* huntite-type HoAl3(BO3)4: PBE unit cell volume (hexagonal axes, Z = 3) 553.2 Å³
* LiSn4Se5 [C2/m]: r2SCAN+rVV10 unit cell volume (Z = 2) 501.4 Å³
* AuAl8 [I4/mmm]: PET-MAD-S 1.6 (machine-learned potential) unit-cell volume 284.2 Å³, number of formula units Z 2, volume per atom 15.79 Å³
* Au3Cu8 [C2/m]: r²SCAN cell volume (22 atoms) 290.3 Å³